1. AlZnBTe₄ in #82: SevenNet-0 (machine-learned potential) unit cell volume (14 atoms) 407.6 Å³
2. NbSe₂F in #38: vdW-DF-cx unit cell volume 430.9 Å³, number of formula units Z 4
3. fcc Al: WC unit cell volume (4 atoms) 64.45 Å³
4. Al₄Se₃S in #156: PBE+D3(BJ) (remark: doubtful) cell volume 189.6 Å³, number of formula units Z 1
5. AlB2P3 in Cmcm: DFT-LDA conventional cell volume (Z = 4) 411.8 Å³
6. Ag₂Y in #191: r2SCAN meta-GGA unit cell volume (3 atoms) 65.97 Å³, volume per atom 21.99 Å³
7. LiLa2NbO6 in P21/c: HSE06 hybrid DFT unit cell volume (20 atoms) 257.8 Å³, volume per atom 12.89 Å³
8. ZnPtGe₂ in #164: SevenNet-0 (machine-learned potential) volume of the unit cell (Z = 1) 74.98 Å³, volume per atom 18.74 Å³